Simulation summary

Crystal  Space group  System  Functional  Remark  r2SCAN energy of H2 fragments coadsorbed on neighboring sites [eV]
CaPdAs  I41md  (112) surface  r2SCAN  on the Pd side of (112), next to Ca and Pd  -0.38